{"formula": "B2S2O9", "case": "neutral O vacancy (site 5 of 5) in a sheet, 52-atom cell", "xc": "DFT (PBEsol)", "vertical height h between the lowest and highest atoms [Å]": 7.212, "average outward breathing displacement of the defect's nearest neighbours [Å]": -0.043, "largest displacement of a host atom [Å]": 0.046}